{"formula": "NpSbTe", "sg": "P4/nmm", "xc": "LDA", "unit-cell volume (6 atoms) [Å³]": 154.4}
{"formula": "fluorite-type lutetium dihydride", "sg": "Fm-3m", "xc": "PW91", "unit-cell volume [Å³]": 125.1, "number of formula units Z": 4, "volume per atom [Å³]": 10.43}
{"formula": "CuCoIn2Se5", "sg": "P1", "xc": "r2SCAN+rVV10", "unit-cell volume [Å³]": 1702, "number of formula units Z": 8}
{"formula": "CaPdSnGe", "sg": "R3m", "xc": "PET-MAD-S 1.6 (machine-learned potential)", "unit-cell volume (hexagonal axes, Z = 3) [Å³]": 285.3, "volume per atom [Å³]": 23.77}
{"formula": "VSiC2", "sg": "Pmn21", "xc": "r²SCAN", "unit-cell volume [Å³]": 87.29, "number of formula units Z": 2, "volume per atom [Å³]": 10.91}
{"formula": "La2SnS5", "sg": "Pbam", "xc": "r2SCAN+rVV10", "unit-cell volume (Z = 2) [Å³]": 359.7, "volume per atom [Å³]": 22.48}
{"formula": "Sr2TiSnO6", "sg": "Pmm2", "xc": "MACE-MPA-0 (machine-learned potential)", "unit-cell volume [Å³]": 131.3, "number of atoms in the cell": 10}
{"formula": "Co2NiPt2CuAl6", "sg": "Pmm2", "xc": "PBEsol", "unit-cell volume (12 atoms) [Å³]": 152.4, "volume per atom [Å³]": 12.70}
{"formula": "Ba2Pd", "sg": "Fd-3m", "xc": "r²SCAN", "unit-cell volume [Å³]": 2220, "number of atoms in the cell": 48}
{"formula": "Mg8AuSn2", "sg": "Immm", "xc": "r²SCAN", "unit-cell volume [Å³]": 481.8, "number of formula units Z": 2}
{"formula": "TaW5", "sg": "P2/m", "xc": "PET-OMat-S (machine-learned potential)", "unit-cell volume (Z = 1) [Å³]": 98.68}
{"formula": "discandium carbide", "sg": "Fd-3m", "xc": "PET-OMAD-S (machine-learned potential)", "unit-cell volume (48 atoms) [Å³]": 825.1, "volume per atom [Å³]": 17.19}
{"formula": "CuCd2AlTe4", "sg": "I-42m", "xc": "HSE06", "unit-cell volume [Å³]": 501.8, "number of formula units Z": 2}
{"formula": "BiGaO3", "sg": "R32", "xc": "SevenNet-0 (machine-learned potential)", "unit-cell volume (hexagonal axes) [Å³]": 397.6, "number of formula units Z": 6, "volume per atom [Å³]": 13.25}
{"formula": "Na2Ru(OH)6", "sg": "P-1", "xc": "r2SCAN+rVV10", "unit-cell volume [Å³]": 128.7, "number of formula units Z": 1}
{"formula": "Fe4PtNi", "sg": "Cmmm", "xc": "PBEsol", "unit-cell volume [Å³]": 142.4, "number of atoms in the cell": 12}